Computed values

Compound, Space group, Theory, Remark, Total magnetic moment [μB per formula unit]
tetragonal TaNb₂W₂, #139, r²SCAN, -, 0.00
tetragonal Cu₂BeGeSe₄, #82, r²SCAN, -, 0.00
crednerite CuMnO₂, -, LAK, in its own antiferromagnetic order, 0.00
hexagonal RuB₃, #187, r²SCAN, -, 0.00
monoclinic K₂BiGaF₆, #10, r²SCAN, -, 0.00
monoclinic Hf₂Co₃Ni₄, #12, PBEsol, other calculations of this phase find no net moment, 2.67
rhombohedral Zr₂FeAl₃, #166, r²SCAN, -, 1.68
trigonal W₃VS₆Se₂, #156, optB88-vdW, another spin order may be lower, 0.84
tetragonal TlAl₃As₄, #121, r2SCAN+rVV10, -, 0.00
MgSn3Br8, R-3m, r2SCAN+rVV10, -, 0.00
Ba2SrFeN3, P4/nmm, r²SCAN, -, 0.06
orthorhombic BaSrMg₂Ge₂, #31, PBE, -, 0.00
orthorhombic GeMoO₄, #65, r2SCAN+U, -, 0.00
La8InAl7O24, Pm-3m, r2SCANh, -, 0.00
hexagonal Co₄InNi, #187, HSEsol, another spin order may be lower, 9.15
AlB2-type ZrB2, P6/mmm, r²SCAN, -, 0.00
orthorhombic CaZn₂, #74, r²SCAN, -, 0.00
rhombohedral Zr₃NbC₄, #166, r²SCAN, -, 0.00
tetragonal LiLuF₄, #141, r²SCAN, -, 0.00
orthorhombic Pd₃B, #62, r²SCAN, -, 0.00
monoclinic Li₃Fe₂O₅, #12, r2SCAN+U, the magnetic order is undecided, 9.0
orthorhombic Mn₅Co₆Ga, #65, r²SCAN, -, 20.05
monoclinic LaTaON₂, #6, r²SCAN, -, 0.00
Li4Mo5F19, C2/c, r2SCAN+U, -, 0.00
rhombohedral Zn₈In₃Ga₅O₂₀, #160, r²SCAN, -, 0.00
triclinic Ca₁₂Al₁₄O₃₃, #1, r²SCAN, -, 0.00
tetragonal Cu₃Se₂, #113, PBE, -, 0.00
tetragonal HfV₂O₄, #141, HISS, -, 0.00
tetragonal Mg₂ZnF₆, #136, PBE, -, 0.00
monoclinic Cs₂Sc₅SbS₁₀, #6, r2SCAN+rVV10, -, 0.00
UNi2Ge2, I4/mmm, PBEsol+SOC, not the ground state, 1.32
CrS2, P-3m1, r2SCAN+rVV10, -, 2.13